DFT results

Within r²SCAN, Cs₃YTe₃ (No. 12) is found to have a conventional cell volume of 1519 Å³ and a number of atoms in the cell of 28.
Within r2SCAN+rVV10, Lu₂HgS₂F₄ (No. 164) is found to have a unit-cell volume of 131.8 Å³, a number of formula units Z of 1 and a volume per atom of 14.65 Å³.
Within PET-OMat-S (machine-learned potential), YHfFe₂CGe₂ (No. 8) is found to have a cell volume V of 210.7 Å³ and a number of formula units Z of 2.
Within r²SCAN, Ag₂CrIO₆ (No. 146) is found to have a unit cell volume (hexagonal axes, Z = 3) of 389.4 Å³.
Zr2WAl (P4/mmm) was studied in optPBE-vdW, where its cell volume V equals 77.46 Å³, its number of formula units Z equals 1 and its volume per atom equals 19.36 Å³.
CrFeNi2 (Pmmm) was studied in MACE-MPA-0 (machine-learned potential), where its unit-cell volume (Z = 1) equals 45.45 Å³ and its volume per atom equals 11.36 Å³.
In₂Pd₃Ge (No. 166) was studied in GGA-PBE, where its cell volume (hexagonal axes) equals 324.8 Å³ and its number of atoms in the cell equals 18.
Within r²SCAN, La₃MnO (No. 221) is found to have a unit cell volume of 130.4 Å³ and a number of atoms in the cell of 5.
Within HSE06, Na₂OsZnC₆N₆ (No. 225) is found to have a unit cell volume of 1198 Å³, a number of atoms in the cell of 64 and a volume per atom of 18.72 Å³.
KAlTe₂ (No. 140) was studied in HSE06, where its unit cell volume (16 atoms) equals 525.8 Å³.
SrPbSSe (No. 160) was studied in GGA-PBEsol, where its volume of the conventional unit cell (hexagonal axes) equals 333.9 Å³ and its number of atoms in the cell equals 12.
Within GGA-PBEsol, YScAlN₃ (No. 10) is found to have a unit cell volume (12 atoms) of 135.7 Å³ and a volume per atom of 11.31 Å³.